At the DFT (r2SCAN) level, a (111) slab of copper iron tin sulfide (Cu6Fe2SnS8) (space group P-4m2) (outermost layer Cu4FeS4, subsurface Cu2FeSnS4, from the bulk band edges) shows a surface ionization energy of 5.4 eV.